DFT results

LaAuAl4Ge2 (space group R-3m) by DFT (r2SCAN) → real part of the relative permittivity at 633 nm 13, ε_2 at 633 nm 19
orthorhombic NbMnCoPt (space group Pmmm, No. 47) by DFT (r2SCAN) → real part of the relative permittivity at 633 nm 12, ε_2 at 633 nm 40